TbHTe in P-6m2 by r²SCAN+rVV10 (remark: 4f moments left out) -> net spin moment 0.00 μB/atom
CoCrS2Br2 in Pmm2, nanosheet, 1-layer-thick film by rVV10 -> cleavage energy 0.34 J/m^2
CuTa3S6 in C2/m by DFT (r2SCAN) -> formation enthalpy -1.09 eV/atom
Cs2AuAlF6 in I4/mmm by DFT (r2SCAN) -> volume per atom 17.9 Å3/atom